DFT results

| Formula | Space group | System | Method | Remark | γ_surf [J/m²] |
|---|---|---|---|---|---|
| Pt₂TiO₆(210) slab | P4₂/mnm, No. 136 | - | r²SCAN | may be polar | 1.73 |
| Co₂PtNi(100) slab | I4/mmm, No. 139 | 5.4-Å-thick slab | HSE12s | doubtful: it includes the strain energy of another functional's geometry | 1.32 |
| Sr₂Pa₂O₇(110) slab | Fd-3m, No. 227 | - | r²SCAN | may be polar | 1.37 |
| Sr₂Mg₃H₁₀(10-1) slab | C2/m, No. 12 | - | r²SCAN | - | 0.57 |